Simulation summary

According to r2SCAN+rVV10 with HSE06 band edges, interstitial Hg (Hg_i) in Hg2GeO4 in #70 (chemical potential limit: equilibrium with host decomposition phases) (remark: further charges may be stable) has a ΔE_f(q = 0) with the Fermi energy at the VBM of 3.20 eV.
At the r2SCAN+rVV10 with HSE06 band edges level, O at the P position (O_P) in orthorhombic SiP (4a site (0, 0.11, 0.35), most favorable growth conditions for the defect) shows a ΔE_f(q = +1) with the Fermi energy at the VBM of 2.00 eV, a ΔE_f(q = 0) with the Fermi energy at the VBM of 2.71 eV and a ΔE_f(q = -1) with the Fermi energy at the VBM of 3.56 eV.
At the r2SCAN with HSE06 band edges level, Mn at the Ga position (Mn_Ga) in ordered Ga0.25Al1.75O3 in #148 (Δμ at the growth limit of lowest defect ΔH_f) shows a ΔE_f(q = +1) with the Fermi energy at the VBM of -2.89 eV, a ΔE_f(q = -1) with the Fermi energy at the VBM of 4.53 eV, a ΔE_f(q = -2) with the Fermi energy at the VBM of 12.19 eV, a ΔE_f(q = -3) with the Fermi energy at the VBM of 19.30 eV and a ΔE_f(q = -4) with the Fermi energy at the VBM of 27.09 eV.
According to r2SCAN with HSE06 band edges, a vacancy on the Al sublattice (V_Al) in ordered Sr2.5Ca0.5AlO4F in #42 (Δμ at the growth limit of lowest defect ΔH_f) has a ΔE_f(q = -3) with the Fermi energy at the VBM of 9.96 eV.
According to r2SCAN with HSE06 band edges, O at the P position (O_P) in CdP2 in #98 (Δμ at the growth limit of lowest defect ΔH_f) has a ΔE_f(q = +1) with the Fermi energy at the VBM of 1.24 eV and a ΔE_f(q = -1) with the Fermi energy at the VBM of 3.62 eV.
According to r2SCAN with HSE06 band edges, Mg at the La position (Mg_La) in La2Ag2O2TeSe in #99 (Wyckoff site 1b, x = 0.5, y = 0.5, z = 0.6, growth conditions minimizing the defect formation energy) has a ΔE_f(q = 0) with the Fermi energy at the VBM of 1.85 eV and a ΔE_f(q = -1) with the Fermi energy at the VBM of 1.88 eV.
According to r2SCAN+rVV10 with HSE06 band edges, a vacancy on the Mg sublattice (V_Mg) in ordered Mg0.5Hg0.25Cd0.25Se in #121 (Δμ at the growth limit of lowest defect ΔH_f) (remark: further charges may be stable) has a ΔE_f(q = +4) with the Fermi energy at the VBM of 1.43 eV, a ΔE_f(q = +3) with the Fermi energy at the VBM of 1.14 eV, a ΔE_f(q = +2) with the Fermi energy at the VBM of 1.13 eV, a ΔE_f(q = 0) with the Fermi energy at the VBM of 2.19 eV, a ΔE_f(q = -1) with the Fermi energy at the VBM of 2.74 eV and a ΔE_f(q = -2) with the Fermi energy at the VBM of 3.89 eV.
According to r2SCAN+rVV10 with HSE06 band edges, interstitial Ge (Ge_i) in SnGeS3 in #14 (Δμ at the growth limit of lowest defect ΔH_f) (remark: further charges may be stable) has a ΔE_f(q = +2) with the Fermi energy at the VBM of -0.72 eV, a ΔE_f(q = +1) with the Fermi energy at the VBM of 0.75 eV and a ΔE_f(q = 0) with the Fermi energy at the VBM of 1.70 eV.
According to r2SCAN with HSE06 band edges, a vacancy on the F sublattice (V_F) in Bi(BF4)3 in #176 (Wyck. 6h, x/a = 0.02, y/b = 0.47, z/c = 0.25, allowed chemical potentials that minimize the defect's E_f) (remark: further charges may be stable) has a ΔE_f(q = +1) with the Fermi energy at the VBM of -4.12 eV.
According to r2SCAN+rVV10 with HSE06 band edges, a Bi antisite on the O site (Bi_O) in anti-K2NiF4-type Ca4Bi2O (Δμ at the growth limit of lowest defect ΔH_f) has a ΔE_f(q = +3) with the Fermi energy at the VBM of 2.47 eV, a ΔE_f(q = +2) with the Fermi energy at the VBM of 3.01 eV, a ΔE_f(q = 0) with the Fermi energy at the VBM of 4.00 eV and a ΔE_f(q = -1) with the Fermi energy at the VBM of 5.04 eV.
According to r2SCAN with HSE06 band edges, interstitial H in Ag2MgGeO4 in I-4 (in equilibrium with the phases into which the crystal would decompose) has a ΔE_f(q = +1) with the Fermi energy at the VBM of -0.24 eV and a ΔE_f(q = 0) with the Fermi energy at the VBM of 1.69 eV.
According to r2SCAN with HSE06 band edges, Tm at the Li position (Tm_Li) in Li5TaO5 in #12 (4i site at (0.29, 0, 0.15), under the growth conditions most favorable for the defect) (remark: further charges may be stable) has a ΔE_f(q = +2) with the Fermi energy at the VBM of -6.07 eV, a ΔE_f(q = +1) with the Fermi energy at the VBM of -1.69 eV and a ΔE_f(q = 0) with the Fermi energy at the VBM of 3.56 eV.
According to r2SCAN with HSE06 band edges, interstitial O (O_i) in ordered Ge0.75Si0.25O2 in #154 (Δμ at the growth limit of lowest defect ΔH_f) has a ΔE_f(q = +2) with the Fermi energy at the VBM of 0.00 eV, a ΔE_f(q = +1) with the Fermi energy at the VBM of 1.48 eV, a ΔE_f(q = 0) with the Fermi energy at the VBM of 3.14 eV, a ΔE_f(q = -1) with the Fermi energy at the VBM of 6.49 eV and a ΔE_f(q = -2) with the Fermi energy at the VBM of 10.80 eV.
At the r2SCAN with HSE06 band edges level, N at the Te position (N_Te) in ordered CuGaTe0.5S1.5 in #5 (Δμ at the growth limit of lowest defect ΔH_f) shows a ΔE_f(q = 0) with the Fermi energy at the VBM of 2.58 eV and a ΔE_f(q = -1) with the Fermi energy at the VBM of 2.64 eV.
According to r2SCAN with HSE06 band edges, a Ga antisite on the P site (Ga_P) in wurtzite GaP in #186 (Δμ at the growth limit of lowest defect ΔH_f) has a ΔE_f(q = +1) with the Fermi energy at the VBM of 1.61 eV, a ΔE_f(q = 0) with the Fermi energy at the VBM of 1.92 eV, a ΔE_f(q = -1) with the Fermi energy at the VBM of 2.62 eV and a ΔE_f(q = -2) with the Fermi energy at the VBM of 3.82 eV.
According to r2SCAN with HSE06 band edges, Mn at the Zn position (Mn_Zn) in ZnGeAsP in #9 (Δμ at the growth limit of lowest defect ΔH_f) (remark: further charges may be stable) has a ΔE_f(q = -1) with the Fermi energy at the VBM of 1.90 eV and a ΔE_f(q = -2) with the Fermi energy at the VBM of 3.87 eV.
According to r2SCAN+rVV10 with HSE06 band edges, Sb on Sn's site in CdSnAsP in I212121 (in the growth that favours it most) has a ΔE_f(q = +1) with the Fermi energy at the VBM of 0.34 eV and a ΔE_f(q = 0) with the Fermi energy at the VBM of 1.08 eV.
At the r2SCAN with HSE06 band edges level, a vanadium antisite on the In site in InVO4-V (Δμ at the growth limit of lowest defect ΔH_f) (remark: further charges may be stable) shows a ΔE_f(q = +2) with the Fermi energy at the VBM of -4.06 eV, a ΔE_f(q = +1) with the Fermi energy at the VBM of -1.95 eV and a ΔE_f(q = 0) with the Fermi energy at the VBM of 0.50 eV.
At the r2SCAN with HSE06 band edges level, O at the Bi position (O_Bi) in Ti2Ni2AlBi in #122 (Δμ at the growth limit of lowest defect ΔH_f) shows a ΔE_f(q = +1) with the Fermi energy at the VBM of 4.98 eV, a ΔE_f(q = 0) with the Fermi energy at the VBM of 5.41 eV, a ΔE_f(q = -1) with the Fermi energy at the VBM of 5.98 eV, a ΔE_f(q = -2) with the Fermi energy at the VBM of 6.61 eV and a ΔE_f(q = -3) with the Fermi energy at the VBM of 7.31 eV.
At the r2SCAN with HSE06 band edges level, a La antisite on the Al site (La_Al) in La4Al2O9 in #14 (lattice site 4e (0.15, 0.19, 0.62), growth environment where the defect forms most readily) shows a ΔE_f(q = -4) with the Fermi energy at the VBM of 23.76 eV.
At the r2SCAN with HSE06 band edges level, F on O's site in orthorhombic Y2W3O12 in Pbcn (site 8d at 0.24 0.18 0.48, in the growth that favours it most) shows a ΔE_f(q = +1) with the Fermi energy at the VBM of -1.93 eV, a ΔE_f(q = 0) with the Fermi energy at the VBM of 2.33 eV and a ΔE_f(q = -1) with the Fermi energy at the VBM of 7.62 eV.
At the r2SCAN with HSE06 band edges level, N at the O position (N_O) in SrSeO3 in #11 (lattice site 2e (0.83, 0.25, 0.89), growth environment where the defect forms most readily) shows a ΔE_f(q = +1) with the Fermi energy at the VBM of 2.38 eV, a ΔE_f(q = 0) with the Fermi energy at the VBM of 3.86 eV and a ΔE_f(q = -1) with the Fermi energy at the VBM of 5.90 eV.
According to r2SCAN with HSE06 band edges, Cu on Nb's site in Cu3NbSe2S2 in Cmm2 (in the growth that favours it most) has a ΔE_f(q = -2) with the Fermi energy at the VBM of 4.23 eV and a ΔE_f(q = -3) with the Fermi energy at the VBM of 6.89 eV.
At the r2SCAN with HSE06 band edges level, Al at the Zr position (Al_Zr) in Fr2ZrW3O12 in #5 (Δμ at the growth limit of lowest defect ΔH_f) (remark: further charges may be stable) shows a ΔE_f(q = +2) with the Fermi energy at the VBM of -1.02 eV, a ΔE_f(q = 0) with the Fermi energy at the VBM of 2.02 eV and a ΔE_f(q = -1) with the Fermi energy at the VBM of 3.06 eV.